First-principles data

With GGA-PBE, we obtain for CoMnSc in Amm2 a calculated k-mesh bandgap (can be wider than the actual bandgap, values under 0.1 eV given as 0) of 0.00 eV.